Bi-IV (#64) | PBEsol | cell volume 493.6 Å³ | number of atoms in the cell 16 | volume per atom 30.85 Å³
C3 La4 Se3 Y2 (#12) | PET-OMat-S (machine-learned potential) | unit cell volume 558.4 Å³ | number of formula units Z 2
MnFeSi (P3m1) | r²SCAN | cell volume (6 atoms) 63.84 Å³ | volume per atom 10.64 Å³
F1 Se2 Y1 (#5) | r²SCAN+rVV10 | volume of the unit cell 3328 Å³ | number of formula units Z 36
Ag1 Au1 Ba4 N2 Rh2 (#139) | optB88-vdW | unit cell volume (20 atoms) 518.3 Å³ | volume per atom 25.91 Å³
monoclinic Cu2GeS3 | PBEsol | unit cell volume 430.8 Å³ | number of formula units Z 4 | volume per atom 17.95 Å³
CNH6F (R3m) | r²SCAN+D3(BJ) | unit cell volume (hexagonal axes, Z = 3) 220.1 Å³
Hf2 Rh9 Sn1 (#123) | r²SCAN | unit cell volume 180.6 Å³ | number of atoms in the cell 12
Nb2 P3 Ta1 (#139) | PET-OMAD-S (machine-learned potential) | unit cell volume 192.2 Å³ | number of formula units Z 2 | volume per atom 16.02 Å³
Cu1 Ge4 Ni1 (#166) | HISS (remark: doubtful: it relaxed to a cell whose proportions differ from the given one's by over 8%) | volume of the conventional unit cell (hexagonal axes, Z = 3) 289.0 Å³
Ag1 Ru4 Ti5 (#123) | r²SCAN | cell volume (10 atoms) 150.0 Å³ | volume per atom 15.00 Å³
rhombohedral In2O3 | PBE | unit cell volume (hexagonal axes) 394.8 Å³ | number of atoms in the cell 30
Cd4MgHgZn2Te8 (Imm2) | r²SCAN | unit cell volume 1067 Å³ | number of formula units Z 2 | volume per atom 33.34 Å³
BeB2C2 (Pnnm) | AM05 | volume of the unit cell 73.35 Å³ | number of atoms in the cell 10 | volume per atom 7.335 Å³
Ba1 H1 I1 S1 (#186) | r²SCAN+rVV10 | unit cell volume 264.8 Å³ | number of formula units Z 2
Ag2 Cd1 Te4 V1 (#121) | PET-OMat-S (machine-learned potential) | unit-cell volume 518.9 Å³ | number of atoms in the cell 16 | volume per atom 32.43 Å³
Pd1 Pr1 Sb1 (#194) | r²SCAN | unit-cell volume (6 atoms) 149.2 Å³
Hg1 Li2 Si1 Te4 (#121) | r²SCAN+D4 | cell volume V 481.1 Å³ | number of formula units Z 2 | volume per atom 30.07 Å³
Pt2CoAl3 (P4/mmm) | HISS | cell volume V 78.63 Å³ | number of formula units Z 1
Br2 S1 Sr2 (#12) | rVV10 | volume of the conventional unit cell 325.7 Å³ | number of formula units Z 2
Co3 Mo3 Pt2 (#25) | EAM (force field) | unit cell volume 115.2 Å³ | number of formula units Z 1 | volume per atom 14.41 Å³
Ge1 Ni1 Si1 Y6 (#174) | OFR2 | cell volume (Z = 1) 218.2 Å³
MgO2 (P42/mnm) | RPBE | conventional cell volume 73.37 Å³ | number of atoms in the cell 6
Cu2 Rh1 (#139) | LDA | unit cell volume (6 atoms) 70.76 Å³
Al4 La1 Ni1 (#51) | r²SCAN | conventional cell volume 219.1 Å³ | number of atoms in the cell 12
Ba1 F1 Na1 Te1 (#129) | PET-MAD-S 1.6 (machine-learned potential) | unit cell volume (Z = 2) 220.2 Å³
Al4 O9 V2 (#165) | r²SCAN+U | unit cell volume 272.4 Å³ | number of formula units Z 2
La1 Mg2 Sr1 (#123) | r²SCAN | cell volume V (Z = 1) 137.2 Å³
Na6TeSeH2 (Fm-3m) | rVV10 | volume of the unit cell (40 atoms) 799.2 Å³ | volume per atom 19.98 Å³
Ga1 In1 O6 Sc2 (#187) | PBEsol | conventional cell volume 120.8 Å³ | number of atoms in the cell 10 | volume per atom 12.08 Å³
B2 TiRu (Pm-3m) | r²SCAN | volume of the conventional unit cell 28.84 Å³ | number of atoms in the cell 2
Au1 In1 Li1 Sc1 (#216) | PET-OMat-S (machine-learned potential) | unit cell volume (Z = 4) 293.6 Å³